crystal & space group & theory & remark & result \\
\hline
CsRb3H4 & Pm-3m & PBEsol & - & unit cell volume (8 atoms) 219.0 Å³ \\
CsVS3 & P-1, no. 2 & r2SCAN & doubtful & unit cell volume 286.0 Å³; number of atoms in the cell 10 \\
HgZnS2 & R3m, no. 160 & PBEsol & - & unit cell volume (hexagonal axes) 266.5 Å³; number of formula units Z 3 \\
V4Cr3Ru & Pmmm, no. 47 & PBEsol & - & unit cell volume 97.85 Å³; number of formula units Z 1 \\
La3Au2 & I4/mmm, no. 139 & r2SCAN & - & unit cell volume 287.7 Å³; number of atoms in the cell 10 \\
K2AgAuSe2 & Amm2, no. 38 & PBEsol & - & unit cell volume (Z = 2) 320.5 Å³ \\
Th2RuZn & Fm-3m, no. 225 & r2SCAN & - & unit cell volume (Z = 4) 371.7 Å³ \\
Li3Zn & Fm-3m, no. 225 & r2SCAN+rVV10 & - & unit cell volume 259.5 Å³; number of formula units Z 4 \\